Calculated properties

DD-PBE0 run on GaBr2 (C2/m), at 3 GPa finished: onset of strong absorption (10 per μm) = 4.256 eV, reflectance at 589 nm = 13.23 %, refractive index at 589 nm = 2.143, extinction coefficient at 589 nm = 0.000, refractive index at 193 nm = 2.350, extinction coefficient at 193 nm = 0.953
DFT (r2SCAN) run on Lu2WO6 (P2/c), neutral W vacancy, W-rich finished: unrelaxed formation energy = 18.83 eV, change of net moment = 0.0 μB
DFT (r2SCAN) run on Li3AlGeO5 (Pna21) finished: static dielectric constant = 6.1
EV93 run on Zn2GeSiN4 (I-4) finished: mean electronic relative permittivity = 5.310, long-wavelength refractive index (mean over directions) = 2.304, birefringence (extraordinary less ordinary index) = -0.005
r2SCAN+rVV10 run on NaLiBi2Se4 (R3m) finished: density = 6.00 g/cm³, energy above competing phases = 26 meV/atom, cohesive energy = 3.15 eV/atom
DFT (r2SCAN) run on Be2(BO3)Cl (R-3c) finished: nearest neighbours (B–O) = 1.37 Å, nearest neighbours (Be–O) = 1.60 Å, nearest neighbours (Be–Cl) = 2.13 Å
DFT (r2SCAN) run on CaIr4P3 (P4/mmm) finished: mean interband ε2 from 800 to 2500 nm = 16
r2SCAN+rVV10 run on Rb2TlCl3 (Immm) finished: energy above hull = 16 meV/atom, cohesive energy = 3.24 eV/atom, density = 3.92 g/cm³, formation energy with spin-orbit coupling = -1.881 eV/atom
GW (G0W0@r2SCAN) run on calcite-type gallium borate (R-3c) finished: calculated band gap = 7.27 eV
DFT (r2SCAN) run on LaCu2Ge2 (I4/mmm), neutral point defect V_Ge, under germanium-rich conditions finished: formation energy = 2.31 eV
r2SCAN with HSE06 band edges run on iridium triarsenide (Im-3), point defect Te_As, at the chemical potential limit most favorable to the defect (remark: further charges may be stable) finished: formation energy with Fermi level in mid gap = 1.05 eV
DFT (r2SCAN) run on Ca2Ni2Rh (Immm) finished: mean interband ε2 from 800 to 2500 nm = 29
hybrid DFT (HSE06) run on AlGeS (R-3m) finished: calculated band gap = 0.89 eV
DFT (r2SCAN) run on NaCuScCl5 (C2/c) finished: quadrupole coupling size (Cu) = 6.67 MHz, highest NQR line (Cu) = 3.34 MHz, field gradient Vzz (Sc) = 1.96 ×10²¹ V/m², field gradient's asymmetry (Sc) = 0.48, quadrupole coupling size (Sc) = 10.4 MHz, highest NQR line (Sc) = 2.18 MHz
DFT (r2SCAN) run on Ca2MgCu4Ge3 (P-4m2) finished: mean interband ε2 from 800 to 2500 nm = 27
r2SCAN + spin-orbit coupling run on Ba2CeZnS5 (Cmc21) finished: r2SCAN gap with the coupling = 0.82 eV
GFN1-xTB (tight binding) run on Ga4NP2As (R3m) finished: lowest optical phonon at the zone centre (negative if imaginary) = 46.67 cm⁻¹
r2SCAN+rVV10 run on a-Al0.8Si0.14Zr0.06O1.6 (remark: a learned potential made the glass) finished: harmonic heat capacity (100 K) = 0.217 J/(g K), harmonic heat capacity (150 K) = 0.380 J/(g K), harmonic heat capacity (200 K) = 0.523 J/(g K), harmonic heat capacity (250 K) = 0.642 J/(g K), harmonic heat capacity (300 K) = 0.736 J/(g K), harmonic heat capacity (400 K) = 0.868 J/(g K)
r2SCAN + spin-orbit coupling run on KCaIrH6 (F-43m) finished: valence spin splitting = 56 meV, conduction spin splitting = 0.00 meV, conduction spin splitting coefficient α = 0.11 eV Å
DFT (r2SCAN) run on ScWC2 (R-3m) finished: mean interband ε2 from 800 to 2500 nm = 15
DFT (r2SCAN) run on Sr4Te3 (R-3m), uniaxial strain ε = -0.8% along [1-100] finished: lattice constant a = 4.648 Å, lattice constant c = 46.12 Å, density = 4.211 g/cm³, mean distance to the nearest neighbour = 3.326 Å, shortest distance from Sr to its first shell of neighbours = 3.319 Å, longest distance from Sr to its first shell of neighbours = 3.344 Å
r2SCAN+rVV10 run on thiogallate-type cadmium aluminum selenide finished: energy above hull = 0.0 meV/atom, cohesive energy = 3.76 eV/atom, density = 4.48 g/cm³; vs measured: density = 4.5 g/cm³ (tetragonal, chalcopyrite type, experimental)
DFT (r2SCAN) run on LaRuAl4Si2 (P4/mmm) finished: width of hyperbolic range = 0.00 eV, mean interband ε2 from 800 to 2500 nm = 38
r2SCAN+rVV10 run on amorphous Ge29Sb19Se29Te23 (remark: a learned potential made the glass) finished: density = 5.277 g/cm³, Young's modulus = 24.756 GPa, mean coordination = 2.830, mean bond length = 2.640 Å, formation energy = -0.054 eV/atom